Computed values

At the HSE06 level, Ga2BaGeSe6 (P1) (elements: Ga and Ge) shows an energy of the cheapest swap of Ga and Ge of 0.14 eV.